With LAK, we obtain for CaAuCuGe2 (I-4m2) a cell volume V of 196.7 Å³ and a number of atoms in the cell of 10.
Calculations on ScHCl2 (P63/mmc) with rev-vdW-DF2 yield a cell volume V (Z = 2) of 133.6 Å³.
With PBEsol, we obtain for Zr6GeBi2 (P-6) a cell volume V (9 atoms) of 199.7 Å³.
With PET-OMAD-S (machine-learned potential), we obtain for In2AsP (Imm2) a cell volume V of 687.4 Å³, a number of formula units Z of 8 and a volume per atom of 21.48 Å³.
Calculations on the thallium mercury tin selenide Tl2HgSnSe4 (I-42m) with r2SCAN+rVV10 yield a cell volume V of 448.3 Å³ and a number of formula units Z of 2.
With r2SCAN+rVV10, we obtain for the cadmium iron telluride CdFeTe2 (Pmc21) a cell volume V of 249.0 Å³, a number of atoms in the cell of 8 and a volume per atom of 31.12 Å³.
With r2SCAN, we obtain for U3ZrN4Te2 (P4/mmm) a cell volume V (20 atoms) of 384.2 Å³ and a volume per atom of 19.21 Å³.
Calculations on In3P2As (Pmn21) with r2SCAN yield a cell volume V (12 atoms) of 319.6 Å³.